Computed values

crystal & space group & case & functional & remark & result \\
\hline
Fe$_{3}$Co & I4/mmm & - & r²SCAN & - & modulus of rigidity 104 GPa; Young's modulus E 265 GPa; Poisson's coefficient ν 0.28; D$_{calc}$ 8.21 g/cc; bulk modulus under hydrostatic loading 199 GPa; elastic anisotropy (universal index) 0.40 \\
V$_{2}$MoS$_{6}$ & P6$_{3}$/mmc & - & r²SCAN+rVV10 & the magnetic order is undecided & maximum on-site magnetic moment 0.90 Bohr magnetons; J$_{s}$ 0.00 T; unsigned degree of spin polarisation at E$_{F}$ 0.00 %; magnetic energy difference ΔE = E$_{other}$ − E$_{FM}$ (lowest-energy other order) -1 meV per magnetic atom \\
NbFeNiAs & Cmcm & - & r²SCAN+rVV10 & - & mean atomic volume 14 Å^3/atom \\
Y$_{3}$Mg$_{2}$Au$_{3}$In(0 1 1) surface & Amm2 & outermost layer Y, subsurface Y and Au and, on the other side, outermost layer Au, subsurface Mg & r²SCAN & - & average surface energy 1.21 J m-2; average tensile surface stress (τ$_{11}$ + τ$_{22}$)/2 0.6 N/m \\